Computed values

ThVO3 (Pnma) / r²SCAN+U, with HSE06's ε∞ / highest Γ-point phonon frequency including LO–TO splitting 629 1/cm / maximum refractive index n over all polarization directions 2.27
monoclinic ordered ZnTe<sub>0.5</sub>S<sub>0.5</sub> (Cm) / r²SCAN+rVV10 / κ<sub>lat</sub> along the a axis at 300 K from the phonon Boltzmann equation in r2SCAN 10.22 W/m-K / b-axis κ<sub>l</sub> at T = 300 K obtained by solving the BTE with the r²SCAN functional 12.46 W/m-K / κ<sub>ph</sub> ∥ c (300 K, BTE, r2SCAN) 10.62 W/m-K / phonon mean-free-path at a normalised accumulated thermal conductivity of 0.5 at 300 K (Peierls–Boltzmann equation, r²SCAN) 154.6 nm / r2SCAN-BTE orientationally averaged lattice thermal conductivity at 300 K in the isotopically pure limit 11.60 W/m-K / four-phonon (4ph) share of scattering among the phonons responsible for heat transport at 300 K from the Peierls–Boltzmann equation in r2SCAN 16.3 %
NaSbPo2 (C2/c) / r²SCAN+rVV10 / electronic density of states N(E<sub>F</sub>) with SO coupling 0.04 per eV per atom
Pr2Cu2Ge3 (Cmcm) / r²SCAN / volumetric mass density 7.51 g cm⁻³ / ΔE vs. competing phases 51 meV atom⁻¹ / Fermi-level density of states 0.19 per eV per atom
orthorhombic La<sub>5</sub>SbSe<sub>4</sub> (Immm) / r²SCAN+rVV10 / mean Bader charge on lanthanum atoms 1.55 e / mean Bader charge on antimony atoms -1.70 e / mean Bader charge on selenium atoms -1.52 e
SiBr3 (C2/m) / r²SCAN+rVV10 / principal EFG component V<sub>zz</sub> at the Si site -3.74 ×10²¹ V/m² / (V<sub>xx</sub> − V<sub>yy</sub>)/V<sub>zz</sub> at the Si site 0.00
orthorhombic SrMg<sub>2</sub>O<sub>3</sub> (Immm), interstitial Al atom (Al<sub>i</sub>) / r²SCAN, against HSE06's band edges / donor energy level below the bottom of the conduction band 1.09 eV / acceptor transition level relative to the valence band maximum 4.47 eV / depth of the defect's deepest level from the nearer band edge 1.54 eV
monoclinic ordered Zr<sub>0.5</sub>Ti<sub>0.5</sub>Se<sub>2</sub> (C2/m) / r²SCAN+rVV10 (remark: doubtful) / lowest optical-branch frequency at the BZ center (negative for an imaginary mode) -50.31 1/cm
orthorhombic lutetium scandate (LuScO<sub>3</sub>) (Pnma) / GW (G0W0 from r²SCAN) / calculated VBM–CBM gap 7.2 eV
cubic LiBa<sub>2</sub>PuO<sub>6</sub> (Fm-3m) / r²SCAN+U / principal EFG component V<sub>zz</sub> at the Li site 0.00 ×10²¹ V/m² / principal EFG component V<sub>zz</sub> at the Ba site 0.00 ×10²¹ V/m² / principal EFG component V<sub>zz</sub> at the O site 4.48 ×10²¹ V/m² / (V<sub>xx</sub> − V<sub>yy</sub>)/V<sub>zz</sub> at the O site 0.00 / unsigned quadrupole coupling constant (QCC) of O 2.77 MHz / highest-frequency O NQR line 0.831 MHz
tetragonal Ga<sub>2</sub>GeSe (I-42d), Se vacancy defect (VSe), at the defect's most favorable μ limit / r²SCAN with HSE06 band edges (remark: further charges may be stable) / formation energy in the +2 charge state with the Fermi level at the valence band maximum 1.18 eV / formation energy in the +1 charge state with the Fermi level at the valence band maximum 1.79 eV / formation energy in the 0 charge state with the Fermi level at the valence band maximum 2.00 eV / formation energy in the -1 charge state with the Fermi level at the valence band maximum 3.12 eV / formation energy in the -2 charge state with the Fermi level at the valence band maximum 3.94 eV / formation energy in the -3 charge state with the Fermi level at the valence band maximum 5.63 eV
orthorhombic BaSnBi (Cmcm) / r²SCAN+rVV10 / shortest Sn–Bi bond length 3.29 Å / shortest Ba–Bi bond length 3.57 Å